DFT results

| Formula | Space group | Method | Heat capacity at constant volume (50 K) [J/(mol K)] | Heat capacity at constant volume (100 K) [J/(mol K)] | Heat capacity at constant volume (200 K) [J/(mol K)] | Heat capacity at constant volume (298 K) [J/(mol K)] | Heat capacity at constant volume (600 K) [J/(mol K)] | Heat capacity at constant volume (1000 K) [J/(mol K)] |
|---|---|---|---|---|---|---|---|---|
| Al4SrBaO8 | #44 | r²SCAN | 43 | 104 | 189 | 244 | 312 | 335 |
| Sn(SO4)2·2H2O | #14 | r2SCAN+rVV10 | 42 | 97 | 173 | 230 | 323 | 369 |